{"compound": "Nb2TiNi", "space_group": "P4mm", "method": "GGA-PBEsol", "lowest Γ-point phonon frequency excluding acoustic modes (imaginary reported as negative) [cm-1]": 104.5}